crystal & space group & case & functional & remark & result \\
\hline
kermesite (Sb2OS2) & - & vanadium on the Sb site, Wyckoff site 2i, x = 0.04, y = 0.67, z = 0.13 & r2SCAN+rVV10 with HSE06 band edges & further charges may be stable & unpaired electron count at charge +2 0.00; unpaired electron count at charge 0 2 \\
monoclinic K2MgZnSTe2 & Cm, monoclinic & lattice parameters set to K2ZnCdSTe2 values & DFT (PBEsol) & - & static dielectric constant 10.4 \\
monoclinic Cu3O2F2 & P21/c, monoclinic & - & hybrid DFT (HSE06) & - & high-frequency dielectric constant 3.57; index of refraction 1.89; birefringence 0.065; below-bandgap Fresnel reflectance 0.095; electronic dipole polarizability 8.78 Å³ per formula unit \\
AgVTe4 & C2/m & - & r2SCAN+rVV10 & - & 46 component of the elastic stiffness tensor in Voigt notation 7.3 GPa \\
rhombohedral Cu3TaTe3Se & R3m, rhombohedral & - & GW (G0W0@r2SCAN) & - & quasiparticle weight at the valence band maximum 0.75; quasiparticle renormalization factor Z at the CBM 0.75 \\
Tl2AgSn3S8 & R3m & - & r2SCAN+rVV10 & - & Tl 6s contribution to N(EF) in states per eV per Tl atom 0.052; Tl 6p contribution to N(EF) in states per eV per Tl atom 0.070; Ag 4d contribution to N(EF) in states per eV per Ag atom 0.77; Sn 5s contribution to N(EF) in states per eV per Sn atom 0.008; Sn 5p contribution to N(EF) in states per eV per Sn atom 0.005; S 3p contribution to N(EF) in states per eV per S atom 0.35 \\
Sr2BiIn3O8 & R3m & at 300 K & DFT (r2SCAN) & - & frequency at which the normalised accumulated lattice thermal conductivity for 100 nm crystallites reaches 50% 51 cm^-1; frequency at which the normalised accumulated lattice thermal conductivity for 100 nm crystallites reaches 90% 159 cm^-1 \\
monoclinic C7H6P2 & P21, monoclinic & - & evGW0@PBEsol & - & theoretical Eg^dir 4.466 eV \\